Calculations on the H interstitial in 3R beta-cuprous thiocyanate with r2SCAN with HSE06 band edges yield a number of unpaired electrons (q = +1) of 0.00, a number of unpaired electrons (q = 0) of 1 and a number of unpaired electrons (q = -1) of 0.00. With r2SCAN+U+rVV10, we obtain for F5MoN2 (space group No. 71) an average on-site force constant of Mo of 732 N/m, an average on-site force constant of N of 808 N/m and an average on-site force constant of F of 156 N/m. Calculations on Hf2Sb3Zn (space group No. 115) with DFT (r2SCAN) yield an imaginary part of the interband dielectric function at 3 eV of 15 and an imaginary part of the interband dielectric function at 5 eV of 15. Calculations on the (0001) surface of LaPtIn (space group P-62m) (ending in Pt2In3 over La3Pt and, on the other side, ending in La3Pt over Pt2In3) with DFT (r2SCAN) yield an avg. surface energy γ_s of 1.24 J/m² and an average of the principal surface stresses (mean of both faces, tension positive) of 0.9 N/m. Calculations on Ga5Ni2Sc5 (space group No. 12) with DFT (r2SCAN) yield a formation enthalpy of -0.65 eV atom⁻¹. With hybrid DFT (HSE06), we obtain for an As4GeSnZn2(110) slab (space group No. 82) (As termination above ZnGe, from the bulk band edges) a surface electron affinity χ of 4.43 eV. Calculations on AgAlO2 (space group P63/mmc) with hybrid DFT (HSE06) yield a formation enthalpy of -2.03 eV atom⁻¹. With DFT (r2SCAN), we obtain for an O22Si4Sr4Ti5(20-3) slab (space group No. 12) (remark: may be polar) a surface energy of 1.19 J/m². With DFT (r2SCAN), we obtain for AlCr4Mn5 (space group No. 123) a C11 of 116 GPa, a C12 of 80.3 GPa, a C13 of 50.8 GPa, a C33 of 156 GPa, a C44 of 98.0 GPa and a C66 of 94.4 GPa. Calculations on K2Se3Te (space group No. 9) with DFT (r2SCAN) (remark: doubtful: it relaxed to a cell whose proportions differ from the given one's by over 8%) yield a hole effective mass m_h* harmonically averaged over directions of 5.025 m_0, a VRH shear modulus G of 7.12 GPa, a polycrystalline Young's modulus (Hill) of 18.10 GPa, a VRH Poisson's ratio of 0.271 and a speed of sound (longitudinal, polycrystalline) of 2.559 km s⁻¹. With DFT (r2SCAN), we obtain for GaPd4Sn3Y2 (space group No. 115) a mean Y Bader volume of 17.3 Å³, a mean Pd Bader volume of 22.4 Å³, a mean Ga Bader volume of 17.0 Å³ and a mean Sn Bader volume of 22.1 Å³. With rVV10, we obtain for Pt4S3Se4Te (space group No. 8) a bulk modulus of 52 GPa. With r2SCAN+rVV10, we obtain for Sr3P2 (space group I-42d) (at 300 K) a phononic part of the thermal conductivity for heat flow along the crystallographic a axis of 1.3 W m-1 K-1, a b-axis lattice thermal conductivity of 1.3 W m-1 K-1 and a LTC along the c-axis of 1.4 W m-1 K-1. Calculations on orthorhombic strontium cerium oxide with DFT (r2SCAN) yield a highest polar longitudinal optical phonon frequency of 603 1/cm. Calculations on BaPdTe (space group No. 109) with SOGGA11-X yield a calculated band gap of 2.52 eV. Calculations on MgCdPbZnSe4 (space group I-4) with DFT (PBEsol) yield a speed of sound (longitudinal, polycrystalline) of 3.258 km s⁻¹, an aggregate shear-wave velocity V_S of 1.164 km s⁻¹ and an elastic Debye temperature θ_D of 129.2 K. With DFT (r2SCAN), we obtain for Fe4GeSi (space group P3m1) a net magnetization of 1.47 Bohr magnetons per atom. With DFT (r2SCAN), we obtain for a C2HfNb2(103) slab (space group No. 71) a surface energy of 2.19 J/m². Calculations on BaNiRh2 (space group No. 166) with DFT (r2SCAN) yield a barium electric field gradient (V_zz) of -15.5 ×10²¹ V/m², an EFG asymmetry (Ba) of 0.00, an unsigned quadrupole coupling constant (QCC) of Ba of 88.5 MHz, a position of the highest-frequency peak in the barium NQR spectrum of 44.2 MHz, a nickel electric field gradient (V_zz) of -2.43 ×10²¹ V/m² and an EFG asymmetry (Ni) of 0.00. Calculations on the Zn–Cu complex (Zn_Al–Cu_i) in alpha-aluminum(III) oxide with hybrid DFT (HSE06) (remark: the host may rearrange around Zn_Al–Cu_i(-2); Zn_Al–Cu_i can rearrange into a lower defect; the host may rearrange around Cu_i(-1)) yield a pair binding energy for n-type limit, E_F = E_c (> 0 is attractive) of 0.16 eV. With DFT (r2SCAN), we obtain for BiF4Li (space group No. 88) a calculated band gap of 5.40 eV. Calculations on Mg5O6Zn (space group No. 12) with DFT (r2SCAN) yield a net magnetization of 0.00 Bohr magnetons per atom. Calculations on CaPtSn2Si (space group I4mm) with PET-OMat-S (machine-learned potential) yield a single-crystal elastic constant C44 of 20.34 GPa, a VRH Poisson's ratio of 0.395, a speed of sound (longitudinal, polycrystalline) of 3.589 km s⁻¹, an aggregate shear-wave velocity V_S of 1.495 km s⁻¹ and an elastic Debye temperature θ_D of 176.6 K. With DFT (r2SCAN), we obtain for Al4Co5Si (space group No. 123) a vibrational Helmholtz free energy at 50 K of 52 meV/atom, a vibrational Helmholtz free energy at 100 K of 51 meV/atom, a vibrational Helmholtz free energy at 200 K of 42 meV/atom, a vibrational Helmholtz free energy at 298 K of 25 meV/atom, a vibrational Helmholtz free energy at 600 K of -68 meV/atom and a vibrational Helmholtz free energy at 1000 K of -249 meV/atom.